DFT results

With PBEsol+DMFT at 600 K, we obtain for hexagonal CrRh [P6_3/mmc] (kelvin: 600) a magnetic-ion share of the DMFT DOS at the gap edge where that share is smaller (0 if gapless or if a wide band sets the gap) of 0.0 %.